DFT results

rhombohedral ordered Rb0.8K0.2H [R-3m, #166], under biaxial strain of -1% in the (0001) plane by HSE06 → calculated direct gap Eg,dir 3.976 eV
tetragonal CeSnO4 [P4/mmm, #123], under biaxial strain of -4.5% in the (001) plane by LMBJ → calculated direct gap Eg,dir 2.147 eV